First-principles data

crystal & symmetry & method & V/N [Å³/atom] \\
\hline
Ga2GeSe6 & C2/c & r2SCAN+rVV10 & 28.2 \\